C5 Hf1 Si4 (P3m1) by HSE06 (remark: doubtful: it includes the strain energy of another functional's geometry) → formation energy -0.16 eV per atom
Heusler Fe2VAl by r2SCAN → formation energy -0.26 eV per atom